DFT results

Task: estimate the DFT (PBEsol) result for NiSn [P6_3/mmc] (uniaxially strained by +0.75% along [0001]).
Answer: density of states within about 0.2 eV of the Fermi level 0.522 states/eV per atom, mean Fermi velocity 6.981 10⁵ m/s, energy relative to the unstrained cell 0.376 meV/atom and uniaxial stress, positive in tension 1.013 GPa